DFT results

[PBEsol+DMFT] CrB (chromium monoboride) in Cmcm, +4.5% [001]/[010] shear strain: electronic heat capacity coefficient γ = 4.088 mJ/(mol K²)
[PBEsol+DMFT] IrMoTaTi in F-43m: electronic heat capacity coefficient γ = 2.516 mJ/(mol K²)